Computed values

KHf3N4 (R-3m), substrate: TiN(111)
functional: r2SCAN
strain ε at the optimal simple lattice match with TiN(111): 7.6 %
misfit strain for the best symmetry-preserving match to TiN(111): 6.7 %
epitaxial strain on TiN(111) (best simple symmetry-preserving lattice match): 7.6 %
minimum matching area on TiN(111) within 2% lattice mismatch: 147 Å²